Simulation summary

r2SCAN meta-GGA run on CeCs2Te3O12 (space group R-3m) finished: heat of formation = -1.74 eV per atom
r2SCAN+rVV10 run on C8H24F6N7NiP (space group P-1), (010)-oriented surface, 2 H termination above H and C3H, from the bulk band edges finished: surface ionization energy = 4.26 eV
HSE06 hybrid DFT run on Ba3AsP (space group P21/c) finished: computed Eg = 1.01 eV
r2SCAN meta-GGA run on Zr3MgSc2 (space group Cmcm) finished: saturation magnetisation μ_0M_s = 0.12 T, P(EF) = 22 %
r2SCAN meta-GGA run on NiFeZr2Sb2 (space group R3m), at 300 K finished: κph = 16 W/mK, κ_lat without phonon-isotope scattering = 17 W/mK, lattice thermal conductivity κL for 100 nm grains = 10 W/mK, phonon thermal diffusivity Dph = 7.8 mm²/s, CV = 2.05 MJ/(m³ K), heat-capacity-weighted anharmonic linewidth-to-frequency ratio in percent = 0.50
r2SCAN meta-GGA run on Sn4Au3PdLa2 (space group P-4m2) finished: La 5d partial density of states at the Fermi level per eV per La atom = 0.70, La 4f partial density of states at the Fermi level per eV per La atom = 0.12, Pd 4d partial density of states at the Fermi level per eV per Pd atom = 0.26, Au 5d partial density of states at the Fermi level per eV per Au atom = 0.10, Sn 5s partial density of states at the Fermi level per eV per Sn atom = 0.062, Sn 5p partial density of states at the Fermi level per eV per Sn atom = 0.37
r2SCAN meta-GGA run on α-Pt2Si, +5.4% shear strain between [110] and [001] finished: softest optical mode frequency at q = 0 (negative if unstable) = 135.8 cm-1
r2SCAN meta-GGA run on RhCoFe4Si2 (space group P-4m2) finished: saturation magnetisation μ_0M_s = 1.32 T, P(EF) = 8 %
r2SCAN meta-GGA run on K5TlCO3Se3 (space group P-1) finished: valence-band separation Ev1 − Ev2 = 0.04 eV
r2SCAN meta-GGA run on PtCo2Ti (space group P4/mmm) finished: magnitude of the Co quadrupole coupling constant = 53.5 MHz, max. NQR freq. (Co) = 11.5 MHz
HSE06, on the structure from r2SCAN run on CdCu2GeTeS3 (space group Cm) finished: ion-clamped dielectric constant from the HSE06 hybrid functional = 7.68
HSE06+D3 run on ScSb3Se4Te2 (space group Cm) finished: cell parameter a = 20.11 Å, lattice parameter b = 4.012 Å, unit-cell edge length c = 7.263 Å, ρ_calc = 5.595 g/cm3, average nearest-neighbour interatomic distance = 2.715 Å, conventional-cell β = 96.31 deg